DFT results

TiLaN2 (space group #59) by r2SCAN → energy released on reaction with solid Cu 0.00 eV per Cu atom, first-step copper uptake by weight of starting material 0.0 %